PET-OMat-S (machine-learned potential) gives SrSn2Ge2 [P-3m1] an elastic stiffness constant C44 of 27.61 GPa, a ν (Hill average) of 0.306, a longitudinal sound velocity v_l (polycrystalline) of 3.429 km/s, a v_t (polycrystal) of 1.812 km/s and a Θ_D (elastic) of 197.4 K.

PET-OMat-S (machine-learned potential) gives HgMn3SeTe3 [P3m1] (remark: not the ground state) an elastic stiffness constant C44 of 11.17 GPa, a ν (Hill average) of 0.358, a longitudinal sound velocity v_l (polycrystalline) of 3.070 km/s, a v_t (polycrystal) of 1.444 km/s and a Θ_D (elastic) of 153.0 K.

DFT (PBEsol) predicts that Co3NiFe4 [Im-3m] has an elastic stiffness constant C44 of 138.6 GPa, a maximum site-projected spin moment of 2.713 Bohr magnetons and a ν (Hill average) of 0.364.

PET-OMat-S (machine-learned potential) gives RbGaAsH [P3m1] an elastic stiffness constant C44 of 18.26 GPa, a ν (Hill average) of 0.234, a longitudinal sound velocity v_l (polycrystalline) of 3.703 km/s, a v_t (polycrystal) of 2.183 km/s and a Θ_D (elastic) of 250.2 K.

PET-OMAD-S (machine-learned potential) gives ordered RhIn0.25Al0.75 [P4/mmm] an elastic stiffness constant C44 of 102.2 GPa, a ν (Hill average) of 0.320, a longitudinal sound velocity v_l (polycrystalline) of 5.638 km/s, a v_t (polycrystal) of 2.902 km/s and a Θ_D (elastic) of 402.1 K.

SevenNet-0 (machine-learned potential) predicts that TiAuIn2 [P4/mmm] has an elastic stiffness constant C44 of 11.88 GPa, a ν (Hill average) of 0.430, a longitudinal sound velocity v_l (polycrystalline) of 3.308 km/s, a v_t (polycrystal) of 1.162 km/s and a Θ_D (elastic) of 145.2 K.

vdW-DF3-opt1 gives AgAuSn [F-43m] an elastic stiffness constant C44 of 7.45 GPa, a ν (Hill average) of 0.469, a longitudinal sound velocity v_l (polycrystalline) of 2.959 km/s, a v_t (polycrystal) of 0.710 km/s and a Θ_D (elastic) of 86.09 K.

SevenNet-0 (machine-learned potential) predicts that Cs2CuMnCl6 [I4/mmm] has an elastic stiffness constant C44 of 9.38 GPa, a ν (Hill average) of 0.263, a longitudinal sound velocity v_l (polycrystalline) of 2.816 km/s, a v_t (polycrystal) of 1.596 km/s and a Θ_D (elastic) of 172.8 K.

rev-vdW-DF2 predicts that CuHg2AlS4 [I-4] (remark: doubtful: the result may have an error that comes from the set-up or the analysis) has an elastic stiffness constant C44 of -73.30 GPa.

EAM (force field) gives W5TaNi2 [P-4m2] an elastic stiffness constant C44 of 72.12 GPa, a ν (Hill average) of 0.305, a longitudinal sound velocity v_l (polycrystalline) of 4.769 km/s, a v_t (polycrystal) of 2.524 km/s and a Θ_D (elastic) of 335.9 K.

MACE-MPA-0 (machine-learned potential) predicts that Sc2TiBiO6 [R3] has an elastic stiffness constant C44 of 49.37 GPa, a ν (Hill average) of 0.339, a longitudinal sound velocity v_l (polycrystalline) of 5.923 km/s, a v_t (polycrystal) of 2.925 km/s and a Θ_D (elastic) of 418.5 K.

SevenNet-l3i5 (machine-learned potential) predicts that Ba2Mg3Ag [R-3m] has an elastic stiffness constant C44 of 11.27 GPa, a ν (Hill average) of 0.307, a longitudinal sound velocity v_l (polycrystalline) of 3.055 km/s, a v_t (polycrystal) of 1.613 km/s and a Θ_D (elastic) of 169.6 K.